DFT results

Compound & Symmetry & Case & Functional & Result \\
\hline
MgZn2Se3 & #9 & H_i & DFT-HSE06 & charge-state transition level (+/-) referenced to the VBM 1.68 eV; charge-state transition level (+/-) under the CBM 1.11 eV \\
Ti2Ir6B & #225 & - & DFT-r2SCAN & average volume per atom 13.7 Å^3/atom \\